r2SCAN run on hexagonal Ba2PtAuAs2 (barium platinum gold arsenide) (space group P-6m2) finished: volume of the unit cell = 160.8 Å³, number of formula units Z = 1
r2SCAN run on orthorhombic Sr4HfTiO8 (strontium hafnium titanium oxide) (space group Cmmm) finished: volume of the unit cell = 402.6 Å³, number of atoms in the cell = 28
MACE-MPA-0 (machine-learned potential) run on V2In2N (space group R-3m) finished: volume of the unit cell (hexagonal axes) = 231.2 Å³, number of atoms in the cell = 15, volume per atom = 15.41 Å³
SevenNet-l3i5 (machine-learned potential) run on orthorhombic GeTi3O8 (space group Cmmm) finished: volume of the unit cell = 251.2 Å³, number of atoms in the cell = 24
r²SCAN+rVV10 run on orthorhombic Sn3NbTe5 (tin niobium telluride) (space group Amm2) finished: volume of the unit cell (Z = 10) = 2740 Å³
r2SCAN run on V4Ni (space group C2/m) finished: volume of the unit cell (10 atoms) = 125.6 Å³
HSEsol run on orthorhombic Ti6W3Ni2Pd intermetallic (space group Immm) finished: volume of the unit cell = 345.6 Å³, number of formula units Z = 2
r2SCAN run on HfZnGe (space group I4/mmm) finished: volume of the unit cell = 203.0 Å³, number of formula units Z = 4
r2SCAN run on orthorhombic Mg2VN3 (magnesium vanadium nitride) (space group Cmc2_1) finished: volume of the unit cell (24 atoms) = 287.8 Å³
r2SCAN run on tetragonal TlBaBiTeO6 (space group P4/nmm) finished: volume of the unit cell (20 atoms) = 308.6 Å³
r2SCAN run on cubic Al3BP4 (space group P-43m) finished: volume of the unit cell = 145.2 Å³, number of atoms in the cell = 8, volume per atom = 18.15 Å³
HSE06 run on orthorhombic SrCaPd2O6 (strontium calcium palladium oxide) (space group Amm2) finished: volume of the unit cell = 232.2 Å³, number of formula units Z = 2, volume per atom = 11.61 Å³
r²SCAN+rVV10 run on orthorhombic SrYAgTe2S (space group Cmcm) finished: volume of the unit cell (24 atoms) = 660.5 Å³
PBEsol run on monoclinic GaB2Sb3 (space group Cc) finished: volume of the unit cell = 503.1 Å³, number of atoms in the cell = 24
PBEsol run on tetragonal BeCdGe2P4 (space group I-4) finished: volume of the unit cell (16 atoms) = 313.9 Å³, volume per atom = 19.62 Å³
r2SCAN run on tetragonal ZnAs2 (zinc arsenide) (space group I4_122) finished: volume of the unit cell = 257.5 Å³, number of atoms in the cell = 12, volume per atom = 21.46 Å³
r2SCAN run on orthorhombic PtCu3Au2 intermetallic (space group Cmmm) finished: volume of the unit cell (Z = 4) = 338.9 Å³, volume per atom = 14.12 Å³
TPSS run on trigonal Hf2N2Te (space group P-3m1) finished: volume of the unit cell (5 atoms) = 81.90 Å³
EAM (force field) run on monoclinic Fe3CoNi4 intermetallic (space group Pm) finished: volume of the unit cell (Z = 1) = 89.72 Å³
PBEsol run on Cu2InScO4 (space group P-3m1) finished: volume of the unit cell (8 atoms) = 104.6 Å³
r²SCAN+D3(BJ)-ATM run on orthorhombic Rb2Ag2TiSe4 (rubidium silver titanium selenide) (space group C222) finished: volume of the unit cell (Z = 2) = 513.1 Å³
LDA run on Zr2Al (space group I4/mcm) finished: volume of the unit cell (12 atoms) = 236.6 Å³
r²SCANh run on rock-salt GaN (space group Fm-3m) finished: volume of the unit cell = 74.24 Å³, number of formula units Z = 4, volume per atom = 9.280 Å³
PBEsol run on rhombohedral Ag6AsPO8 (space group R3) finished: volume of the unit cell (hexagonal axes, Z = 3) = 663.4 Å³, volume per atom = 13.82 Å³
RPBE run on antifluorite Be2C finished: volume of the unit cell = 83.79 Å³, number of formula units Z = 4
r2SCAN run on CH6B6As (space group P-3m1) finished: volume of the unit cell = 273.3 Å³, number of atoms in the cell = 28
r2SCAN run on monoclinic MgSnAsP (space group Cc) finished: volume of the unit cell = 420.6 Å³, number of atoms in the cell = 16, volume per atom = 26.29 Å³
r2SCAN run on tetragonal CuMg2AlTe4 (copper magnesium aluminum telluride) (space group I-4) finished: volume of the unit cell (Z = 2) = 487.5 Å³, volume per atom = 30.47 Å³
HSE06 run on Ti2V3Rh (space group R-3m) finished: volume of the unit cell (hexagonal axes, Z = 3) = 262.2 Å³
PBEsol run on cubic Ti6SiAs (space group Pm-3) finished: volume of the unit cell (8 atoms) = 121.1 Å³
r2SCAN run on tetragonal MgPtSi (magnesium platinum silicide) (space group P4/nmm) finished: volume of the unit cell (6 atoms) = 102.7 Å³
vdW-DF-C09 run on Sr2Zn4AlInSi2 (space group C2) finished: volume of the unit cell = 401.4 Å³, number of formula units Z = 2, volume per atom = 20.07 Å³